Mg₂SCl₂ (No. 164) | r2SCAN+rVV10 | unit cell volume (Z = 1) 101.5 Å³
FeIn2 (Fddd) | PET-OMat-S (machine-learned potential) (remark: not the ground state; doubtful: it relaxed to a cell whose proportions differ from the given one's by over 8%) | unit cell volume (Z = 8) 483.5 Å³ | volume per atom 20.15 Å³
Fe₂GaTe (No. 189) | r²SCAN | unit cell volume (12 atoms) 247.3 Å³ | volume per atom 20.61 Å³
Al₂Cu₂S₂TeSe (No. 8) | MACE-MPA-0 (machine-learned potential) | unit cell volume 331.1 Å³ | number of formula units Z 2
Mg₂SSe (No. 166) | HSE06 | unit cell volume (hexagonal axes, 12 atoms) 226.0 Å³
Hg₂MgSeTe₂ (No. 8) | PBEsol | unit cell volume 383.5 Å³ | number of atoms in the cell 12
Au₄Si (No. 121) | PET-OMat-S (machine-learned potential) | unit cell volume 184.8 Å³ | number of formula units Z 2
K₂Np₂PuS₆ (No. 12) | r2SCAN+rVV10 | unit cell volume (Z = 2) 632.3 Å³